Calculated properties

* CaGa2S4 in Fddd, No. 70, point defect H_i: DD-RSH-CAM transition level above valence band (+1/-1) 2.56 eV, transition level below conduction band (+1/-1) 2.13 eV
* SrZr(PO4)2 in P-1, No. 2, point defect Nb_Zr: r²SCAN with HSE06 band edges transition level above valence band (+1/0) 3.40 eV, transition level below conduction band (+1/0) 2.70 eV, transition level above valence band (0/-1) 4.69 eV, transition level below conduction band (0/-1) 1.41 eV
* Y4Ti3GeO14 in R-3m, No. 166, point defect Nb_Ti: r²SCAN with HSE06 band edges transition level above valence band (0/-1) 3.85 eV, transition level below conduction band (0/-1) 0.64 eV
* stannite-type Cu2CdSnTe4, point defect Cd_Cu: HSE06 transition level above valence band (+1/0) 0.69 eV, transition level below conduction band (+1/0) 0.02 eV
* HfZrO4 in Pc, Sr on Hf's site next to a vacancy of O, an ordered alloy: PBE0 (remark: the host may rearrange around Sr_Hf–v_O(+2)) transition level above valence band (+2/0) 1.22 eV
* chalcopyrite CdSnAs2, point defect Sn_i: HSE06 (remark: further charges may be stable) transition level above valence band (+2/+1) 0.27 eV, transition level below conduction band (+2/+1) 0.01 eV, transition level above valence band (+1/0) 0.28 eV, transition level below conduction band (+1/0) 0.00 eV
* InAsSe3 in C2/m, No. 12, point defect Se_As: r²SCAN+rVV10 with HSE06 band edges (remark: further charges may be stable) transition level above valence band (0/-1) 0.54 eV, transition level below conduction band (0/-1) 0.34 eV
* olivine-type Mg2GeSe4, point defect Mg_Ge: HSE06 transition level above valence band (+2/0) 0.72 eV, transition level below conduction band (+2/0) 1.71 eV, transition level above valence band (0/-2) 0.88 eV, transition level below conduction band (0/-2) 1.55 eV
* SrAg2SiS4 in I222, No. 23, point defect Li_Sr: HSE06 transition level above valence band (0/-1) 0.04 eV, transition level below conduction band (0/-1) 1.67 eV
* ordered Mg0.5Zn0.5O in Pmc21, No. 26, point defect Fe_Mg: HSE06 transition level above valence band (+1/0) 2.92 eV, transition level below conduction band (+1/0) 0.94 eV
* AlN, C_N-B_Al associate: HSE06 (remark: B_Al–C_N(+5) has rearranged away from the named sites; B_Al–C_N(+5) may not be converged; B_Al–C_N(+3) has rearranged away from the named sites) transition level above valence band (+5/+3) 0.49 eV, transition level below conduction band (+5/+3) 5.10 eV
* molybdenite (MoS2) in P63/mmc, No. 194, point defect V_S: HSE06 transition level above valence band (0/-1) 0.86 eV, transition level below conduction band (0/-1) 0.60 eV
* α-KHF2 in I4/mcm, No. 140, point defect F_i: HSE06 transition level above valence band (+1/0) 1.02 eV, transition level below conduction band (+1/0) 8.38 eV, transition level above valence band (0/-1) 3.33 eV, transition level below conduction band (0/-1) 6.07 eV
* InBr3 in R-3, No. 148, point defect Cu_i: HSE06 transition level above valence band (+2/+1) 0.84 eV, transition level below conduction band (+2/+1) 2.97 eV
* PdSeO3 in P21/m, No. 11, point defect Cl_O, site 4f at 0.3 0.54 0.29: DD-RSH-CAM (remark: further charges may be stable) transition level above valence band (+1/0) 2.20 eV, transition level below conduction band (+1/0) 2.29 eV
* β-Si3N4, Si_N-O_N associate: HSE06 transition level above valence band (+2/0) 2.53 eV, transition level below conduction band (+2/0) 3.25 eV, transition level above valence band (0/-1) 3.94 eV, transition level below conduction band (0/-1) 1.83 eV, transition level above valence band (-1/-2) 4.33 eV, transition level below conduction band (-1/-2) 1.44 eV
* pyrite-type PtP2, point defect C_P: r²SCAN with HSE06 band edges (remark: further charges may be stable) transition level above valence band (+1/-1) 0.07 eV, transition level below conduction band (+1/-1) 1.61 eV
* AgCd2GaS4 in I-42m, Li on Cd's site: r²SCAN with HSE06 band edges (remark: further charges may be stable) transition level above valence band (0/-1) 0.45 eV, transition level below conduction band (0/-1) 1.65 eV
* In(SeO3)(OH) in P-1, No. 2, point defect O_i: DD-RSH-CAM (remark: further charges may be stable) transition level above valence band (0/-2) 5.10 eV, transition level below conduction band (0/-2) 1.79 eV
* KY3F10 in Fm-3m, F vacancy, site 48h at 0 0.17 0.17: r²SCAN with HSE06 band edges (remark: further charges may be stable) transition level above valence band (+1/0) 7.33 eV, transition level below conduction band (+1/0) 1.83 eV, transition level above valence band (0/-1) 8.13 eV, transition level below conduction band (0/-1) 1.04 eV
* ferroelectric LiNbO3 in R3c, No. 161, point defect As_Nb: HSE06 transition level above valence band (+4/0) 1.34 eV, transition level below conduction band (+4/0) 3.79 eV, transition level above valence band (0/-2) 3.70 eV, transition level below conduction band (0/-2) 1.42 eV
* B-Nb2O5 in C2/c, No. 15, point defect P_Nb: r²SCAN with HSE06 band edges transition level above valence band (+4/+2) 1.19 eV, transition level below conduction band (+4/+2) 2.88 eV, transition level above valence band (+2/0) 1.48 eV, transition level below conduction band (+2/0) 2.59 eV, transition level above valence band (0/-2) 3.92 eV
* Sr2MgMoO6 in I4/m, Pr on Sr's site: HSE06 (remark: further charges may be stable; 4f levels left out) transition level above valence band (+1/0) 3.17 eV, transition level below conduction band (+1/0) 0.37 eV
* ordered Hf0.25Ti0.75O2 in P-1, No. 2, point defect H_i: HSE06 transition level above valence band (+1/0) 3.35 eV, transition level below conduction band (+1/0) 0.71 eV